Calculated properties

According to r²SCAN+U shifted to the HSE06 gap, YCrF6 (Fm-3m) has a photon energy hν at the 10 per micron onset of direct absorption of 6.98 eV, a direct contribution to the absorption coefficient at 589 nm of 0.00 per μm and an ideal solar conversion efficiency of a 0.5 micron thick PV cell without phonon-assisted absorption of 0.0 %.